{"compound": "ZnGa3Al4", "space_group": "Imm2, orthorhombic", "method": "r2SCAN", "distance to the convex hull [meV/atom]": 103, "cohesive energy [eV per atom]": 2.94, "N(EF) [per eV per atom]": 0.33, "Sommerfeld parameter γ from the bare DOS at EF [mJ/(mol K²)]": 6.16, "mass per unit volume [g/cm³]": 4.65}
{"compound": "V8Ru", "space_group": "I4/mmm", "method": "r2SCAN", "distance to the convex hull [meV/atom]": 3, "cohesive energy [eV per atom]": 5.02, "N(EF) [per eV per atom]": 1.28, "Sommerfeld parameter γ from the bare DOS at EF [mJ/(mol K²)]": 27.27, "mass per unit volume [g/cm³]": 7.12}